Simulation summary

* matlockite-type BiOBr: PBEsol+U conventional cell volume (Z = 2) 125.9 Å³, volume per atom 20.98 Å³
* Ti₂AsF (space group P4mm, tetragonal): r²SCAN+rVV10 unit cell volume (Z = 3) 196.0 Å³
* CrV(PO₄)₂F₂ (space group P-1, triclinic): r²SCAN+U cell volume V 163.4 Å³, number of formula units Z 1
* Ca₂AlAsO₆ (space group P2₁/c, monoclinic): HSEsol conventional cell volume (20 atoms) 196.0 Å³
* ScAuSn (space group P-62m): r²SCAN conventional cell volume 189.9 Å³, number of formula units Z 3
* Zr₆CuIn (space group Pm-3, cubic): PBEsol unit-cell volume 163.6 Å³, number of formula units Z 1, volume per atom 20.45 Å³
* As2S5 (space group Fdd2): r²SCAN+rVV10 conventional cell volume 1542 Å³, number of formula units Z 8
* TiSn3S8 (space group R-3m): SevenNet-0 (machine-learned potential) unit cell volume (hexagonal axes) 840.8 Å³, number of atoms in the cell 36, volume per atom 23.36 Å³
* Sr₃IrO₅ (space group Immm, orthorhombic): r²SCAN cell volume V 291.8 Å³, number of formula units Z 2
* Cu2FeSnS4 (space group I-42m): LDA unit cell volume (Z = 2) 299.0 Å³
* Sn2Si4C5Ge (space group Cm): PET-OMat-S (machine-learned potential) cell volume V 330.1 Å³, number of atoms in the cell 24, volume per atom 13.76 Å³
* ZrRh (space group Pm-3m, cubic): revTPSS volume of the conventional unit cell 34.72 Å³, number of formula units Z 1
* Sc₃AgAu₂Al₃ (space group P31c, trigonal): HISS unit cell volume (18 atoms) 331.7 Å³, volume per atom 18.43 Å³
* ordered Li₀.₅Na₀.₅PbBr₂Cl (space group P1, triclinic): r²SCAN conventional cell volume (10 atoms) 299.3 Å³
* rock-salt CaTe (space group Fm-3m): r²SCAN unit cell volume 260.3 Å³, number of formula units Z 4, volume per atom 32.54 Å³
* KNaS (space group P4/nmm, tetragonal): r²SCAN conventional cell volume 167.8 Å³, number of atoms in the cell 6